PET-OMAD-S+D3(BJ) (machine-learned potential) run on Bi₂Sb₂SeTe₅ (space group #10) finished: cell volume = 297.0 Å³, number of formula units Z = 1